DFT results

| Formula | Symmetry | Functional | Result |
|---|---|---|---|
| Sc2PdSn2 | C2/m | r²SCAN | total DOS at the Fermi energy calculated with SOC 0.61 per eV per atom |
| ZrTa2Ru2 | Cmcm | r²SCAN | total DOS at the Fermi energy calculated with SOC 0.60 per eV per atom; atomisation energy per atom including spin-orbit effects 6.98 eV atom⁻¹ |
| La2Pt3Au4 | Fmmm | r²SCAN | total DOS at the Fermi energy calculated with SOC 0.40 per eV per atom |
| Sc3Pt4Al4 | Immm | r²SCAN | total DOS at the Fermi energy calculated with SOC 0.61 per eV per atom; atomisation energy per atom including spin-orbit effects 5.39 eV atom⁻¹ |